Calculations on CuCdCl4 (C2/c) with r2SCAN+rVV10 yield an effective density of states in the valence band at room temperature of 3.7e+20 per cm³ and a separation of the two highest valence bands in the VBM spin channel of 0.00 eV. Calculations on tetragonal BaCu4FeLa4O13 (P4/m) with r2SCAN+U yield a V/N of 12.6 Å³/atom. With r2SCAN with HSE06 band edges, we obtain for an Au3Cu/InGaAs2(001) Schottky junction (remark: this method failed its lab check) an n-type Schottky barrier of 0.08 eV and a p-type Schottky barrier of 0.43 eV. Calculations on a cubic NaCl(100)/hexagonal CaIn2P2(10-12) stack with r2SCAN+rVV10 yield an interfacial work of separation of 0.411 J/m², a d_min (film–substrate) of 2.77 angstrom and a dipole-induced potential shift at the interface of -1.54 eV. With r2SCAN with HSE06 band edges, we obtain for an O monovacancy (V_O) in monoclinic Ca9CdO10 (C2/m) (Wyckoff position 8j (0.25, 0.1, 0.25)) (remark: further charges may be stable) a zero-phonon transition energy for electron capture by the q = +2 defect of 2.85 eV, a Franck-Condon shift dFC for capture of an electron by a center of charge +2 of 0.75 eV, a ⟨ħω⟩ (e⁻ capture, initial q = +2) of 49 meV, a lower limit of the Huang-Rhys parameter for electron capture at q = +2 of 15.4, a classical electron capture barrier ΔEb (initial charge +2) of 1.46 eV and a photoluminescence peak energy for radiative recombination of a conduction-band electron with the defect in charge state +2 of 2.09 eV. With DD-r2SCANH, we obtain for monoclinic Cl6MgSr2 (C2/m) a computed band gap of 7.29 eV. Calculations on a substitutional In impurity at the Sb site (In_Sb) in hexagonal Hf5Sb3Zn (P63/mcm) (x_In = 16.7%) with PBEsol yield a density of states N(E) averaged over approximately EF ± 0.4 eV of 0.504 states/eV per atom. With r2SCAN, we obtain for monoclinic Ag2Ba8Pd (C2/m) a shear modulus of 5.6 GPa, an elastic modulus (E) of 14.6 GPa, a ν of 0.32, a ρ of 4.21 g/cm3, a hydrostatic bulk modulus of 13.2 GPa and an AU of 0.85.